Simulation summary

Sn(110) [I41/amd] on LaOS(111) [Cmce]
functional: r²SCAN+rVV10
remark: this method failed a lab check: work of separation
work of separation per unit area: 0.51 J m⁻²

Hf2CSe (P63/mmc)
functional: DFT-r2SCAN
D_calc: 11.73 g/cm^3
formation energy ΔE_cp relative to the most competing phases: -99 meV per atom
atomization energy per atom: 7.02 eV/atom
D(E_F): 0.15 per eV per atom